Computed values

| crystal | space group | theory | result |
|---|---|---|---|
| TiV2Se4 | C2/m | r2SCAN | unit cell volume 277.6 Å³; number of atoms in the cell 14 |
| PtS2Se2Sn | C2/m, monoclinic | rev-vdW-DF2 | volume of the conventional unit cell (24 atoms) 527.9 Å³ |
| PdPt2S6 | P-3m1, trigonal | r2SCAN+rVV10 | volume of the unit cell 166.5 Å³; number of atoms in the cell 9 |
| Ce4Cu4O4S3Te | I4mm, tetragonal | SevenNet-0 (machine-learned potential) | volume of the conventional unit cell (32 atoms) 539.4 Å³ |
| Ag7Li | Fm-3m, cubic | GFN1-xTB (tight binding) | unit cell volume (32 atoms) 589.0 Å³ |
| LaPtSi2 | R-3m | PET-OMAD-S (machine-learned potential) | unit cell volume (hexagonal axes) 229.0 Å³; number of formula units Z 3 |
| RuCu2Al3 | P-3m1 | BLYP | volume of the unit cell (6 atoms) 83.65 Å³ |
| stannite CuGaS4Zn2 | - | r2SCAN | conventional cell volume (Z = 2) 305.4 Å³ |
| magnesium selenide (MgSe) | P4_2/mnm, tetragonal | PBEsol | volume of the unit cell 218.3 Å³; number of atoms in the cell 8 |
| C7Hf3Si4 | R3m, rhombohedral | MACE-MPA-0 (machine-learned potential) | conventional cell volume (hexagonal axes, 42 atoms) 543.3 Å³ |
| HfTi2Ta2N5 | R3m | MACE-MPA-0 (machine-learned potential) | conventional cell volume (hexagonal axes) 315.1 Å³; number of formula units Z 3; volume per atom 10.50 Å³ |
| Al3Cu5Li5Sc2 | P3m1, trigonal | PBE | unit cell volume 230.5 Å³; number of formula units Z 1 |
| sodium molybdate (Na2MoO4) | Fd-3m, cubic | PBEsol | volume of the conventional unit cell (Z = 8) 751.0 Å³ |
| magnesium ferrite (MgFe2O4) | P4_122, tetragonal | r2SCAN | unit cell volume 290.9 Å³; number of formula units Z 4; volume per atom 10.39 Å³ |
| Mg4In3Ga | P4/mmm | r2SCAN | unit cell volume (8 atoms) 173.6 Å³; volume per atom 21.70 Å³ |
| LaSbSc | I4/mmm, tetragonal | r2SCAN | unit cell volume (Z = 4) 348.1 Å³; volume per atom 29.01 Å³ |
| orthorhombic palladium disulfide | - | MACE-MPA-0 (a learned potential that was trained on PBE), at its own relaxed structure and not DFT's | conventional cell volume (Z = 4) 271.9 Å³ |
| germanium(II) oxide (GeO) | P2_1/m, monoclinic | rVV10 | conventional cell volume (4 atoms) 65.22 Å³ |
| Ac3S4 | Cmmm | r2SCAN | conventional cell volume 458.5 Å³; number of atoms in the cell 14 |
| Cu2O | Ima2 | r2SCAN+U+rVV10 | unit cell volume 916.6 Å³; number of atoms in the cell 72 |
| GaInTe3 | Cc, monoclinic | HSE06 | unit cell volume (Z = 4) 697.2 Å³ |
| Cd8Se5Te3 | P3m1, trigonal | PBEsol | unit cell volume 485.1 Å³; number of atoms in the cell 16; volume per atom 30.32 Å³ |
| Ni | Fm-3m | PBE | unit cell volume 43.38 Å³; number of atoms in the cell 4 |
| Mg2Ge3 | C2/m | r2SCAN | unit cell volume 191.8 Å³; number of atoms in the cell 10; volume per atom 19.18 Å³ |